| Compound | Symmetry | System | Method | Remark | Result |
|---|---|---|---|---|---|
| NaUP3O11 (100) surface | P21/c | terminated by 2 O, with O beneath, from the bulk band edges | HSE06 | - | surface ionization potential 8.57 eV |
| AlSi2C2N | P3m1 | - | r²SCAN+rVV10 | - | mass per unit volume 3.24 g/cm3; energy relative to competing phases 42 meV/atom; cohesive energy of the solid 6.33 eV/atom |
| Mo5Cr | Cmmm | - | r2SCAN | - | zz component of the Cr electric-field-gradient tensor in its principal axis system 1.40 ×10²¹ V/m²; ηQ(Cr) 0.40; size of the Cr NMR quadrupolar coupling CQ 5.08 MHz; highest nuclear quadrupole resonance frequency of chromium 2.61 MHz |
| RbLiNpSe3 | P21/m | - | r²SCAN+rVV10 | - | volume 29.5 Å³ per atom |
| bismuth impurity on the Si site at the C49 TiSi2(131)/Si(111) interface | - | incorporated dose: 1.3x10^14 at/cm2 | HSE06 | an idealized interface; the same calculation in r2SCAN failed its lab check | n-SBH shift relative to the undoped interface -0.20 eV |
| Ba4SnSb4 | P42/nmc | at 600 K | r²SCAN+rVV10 | - | median MFP of heat-carrying phonons 13 nm; median vg of heat-carrying phonons 1.5 km s⁻¹; median τph (heat carriers) 7.1 ps |
| MgRuGa | I4mm | - | r2SCAN | - | bulk resistivity times mean free path along the axis where the product is largest 16.0 ×10⁻¹⁶ Ω m² |
| Zr2TiIr9 | P4/mmm | - | r2SCAN | - | electronic DOS at the Fermi energy 0.68 per eV per atom |
| TmHf3O3N3 | I213 | - | HSE06 | 4f levels left out | calculated electronic band gap 3.85 eV |
| C20H32CoN6O12 | P-1 | - | r²SCAN+rVV10 | - | Co local moment 2.58 μB |
| MgCd2S2Se | Cm | neutral sulfur vacancy (V_S) (site 4 of 4), 36-site supercell | DD-r²SCANH | - | calculated largest energy gap near the Fermi level 2.968 eV; calculated E_gap (HOMO-LUMO) 2.968 eV |
| PdPtCuIn | F-43m | - | r2SCAN | - | mean Bader atomic volume of palladium 16.5 Å³; mean Bader atomic volume of platinum 19.7 Å³; mean Bader atomic volume of copper 11.5 Å³; mean Bader atomic volume of indium 13.9 Å³ |
| VCr3Rh4 | I4/mmm | - | r²SCAN with spin–orbit coupling | - | V orbital moment for magnetization along the c axis -0.013 μB; orbital contribution to the V magnetic moment with spins oriented along the a axis -0.015 μB |
| HfS2(0001)/Te3SeO8(001) interface | - | - | r²SCAN+rVV10 | - | ideal work of separation 0.214 J m-2; shortest nearest-neighbor distance across the interface 3.15 Å; potential step due to the interface dipole 0.0102 eV |
| chalcopyrite ZnSnP2 | I-42d | Hf substituting for Zn, 1 in 8 | GAM | doubtful: the moment doesn't fit the electron count, so bands are partly filled on this k-mesh | net spin magnetization integrated over the cell 0.592 μB; maximum atom-resolved spin moment 0.209 μB |
| TlAcFe2O6 | Imm2 | - | r²SCAN+U shifted to the HSE06 gap | - | refractive index for 589 nm light polarised parallel to the a-axis 2.59; refractive index along the b axis at 589 nm 2.62; index of refraction for c-polarized light (589 nm) 2.68 |